Calculated properties

formula  space group  system  method  remark  result
Mo2Pb3Sb  Fmm2  -  r2SCAN meta-GGA  -  lowest optical phonon at the zone centre (negative if imaginary) 47.01 cm⁻¹
In4AlAs4Sb  R3m  shear strain of +1.5% between the [1-100] and [11-20] directions  DFT (PBEsol)  -  lowest optical phonon at the zone centre (negative if imaginary) 30.04 cm⁻¹
Y2CuZnBi2O2  P-4m2  -  r2SCAN meta-GGA  -  lowest optical phonon at the zone centre (negative if imaginary) 50.40 cm⁻¹
Pb2SnSeS2  C2/c  -  r2SCAN meta-GGA  -  lowest optical phonon at the zone centre (negative if imaginary) -115.2 cm⁻¹
MoSi2-type Au2Al  I4/mmm  -  DFT-LDA  -  lowest optical phonon at the zone centre (negative if imaginary) 103.4 cm⁻¹
Nb4W3Mo2  P-3m1  -  DFT (PBEsol)  -  lowest optical phonon at the zone centre (negative if imaginary) 109.2 cm⁻¹; resistivity from phonons at 300 K (in the basal plane) 4.364 μΩ cm; resistivity from phonons at 300 K (along c) 5.335 μΩ cm; electron-phonon coupling constant λ 0.226; electrons' mean free path at 300 K 18.44 nm
Sn3CSi2  Imm2  -  HSE06 hybrid DFT  -  lowest optical phonon at the zone centre (negative if imaginary) 35.51 cm⁻¹
TlBiS2  R3m  -  BEEF-vdW  -  lowest optical phonon at the zone centre (negative if imaginary) 35.30 cm⁻¹
Pd2AuIn4  C2/m  -  HSE06 hybrid DFT  doubtful: the k-mesh, or the interpolation on it, may be too coarse  lowest optical phonon at the zone centre (negative if imaginary) 60.86 cm⁻¹
KNbCl6  R-3  pressure: 8 GPa  r2SCAN meta-GGA  -  lowest optical phonon at the zone centre (negative if imaginary) 104.5 cm⁻¹; mean electronic relative permittivity 4.638; long-wavelength refractive index (mean over directions) 2.154; birefringence (extraordinary less ordinary index) 0.003
Se5S3  P1  pressure: 6 GPa  r2SCAN+D3(BJ)  -  lowest optical phonon at the zone centre (negative if imaginary) 40.79 cm⁻¹
Ga5P3As2  R3m  -  DFT (PBEsol)  -  lowest optical phonon at the zone centre (negative if imaginary) 47.20 cm⁻¹
Sr2AlSbO6  I4/m  -  PET-MAD-S 1.6 (machine-learned potential)  -  lowest optical phonon at the zone centre (negative if imaginary) 25.64 cm⁻¹
In4NAs3  P3m1  -  MACE-MPA-0 (machine-learned potential)  -  lowest optical phonon at the zone centre (negative if imaginary) 29.35 cm⁻¹
CdZn4SeTe4  R3m  ε_biax = -2.4% in the (10-10) plane  PET-MAD-S 1.6 (machine-learned potential)  -  lowest optical phonon at the zone centre (negative if imaginary) 21.14 cm⁻¹
Ti4AuInN2  P-6m2  -  DFT (PBEsol)  -  lowest optical phonon at the zone centre (negative if imaginary) 67.29 cm⁻¹; resistivity from phonons at 300 K (in the basal plane) 38.56 μΩ cm; resistivity from phonons at 300 K (along c) 60.78 μΩ cm; electron-phonon coupling constant λ 0.391; electrons' mean free path at 300 K 4.933 nm
2H-AuAlO2  P63/mmc  -  HSE06 hybrid DFT  -  lowest optical phonon at the zone centre (negative if imaginary) 60.27 cm⁻¹
BaSr2Al3Sn3H3  R3  -  DFT (PBEsol)  -  lowest optical phonon at the zone centre (negative if imaginary) 70.11 cm⁻¹
V2NiSi  P4/mmm  -  SevenNet-l3i5 (machine-learned potential)  -  lowest optical phonon at the zone centre (negative if imaginary) 184.6 cm⁻¹
TaSc2Ru3  P4/mmm  using the TaTi2Ru3 cell parameters  r2SCAN meta-GGA  -  lowest optical phonon at the zone centre (negative if imaginary) 97.49 cm⁻¹
CdZn4Se4Te  Imm2  at 0.5 GPa  r2SCAN meta-GGA  -  lowest optical phonon at the zone centre (negative if imaginary) 35.49 cm⁻¹
CaLa2Cd3  P4/mmm  using the CaLa2Zn3 cell parameters  SevenNet-0 (machine-learned potential)  -  lowest optical phonon at the zone centre (negative if imaginary) 48.87 cm⁻¹
LaIrZn  P-6m2  under uniaxial strain of +0.8% in the [1-100] direction  PET-MAD-S 1.6 (machine-learned potential)  -  lowest optical phonon at the zone centre (negative if imaginary) 54.90 cm⁻¹
BaSWO6  P3  -  DFT (PBEsol)  -  lowest optical phonon at the zone centre (negative if imaginary) 62.53 cm⁻¹; mean electronic relative permittivity 3.523; long-wavelength refractive index (mean over directions) 1.877; birefringence (extraordinary less ordinary index) -0.256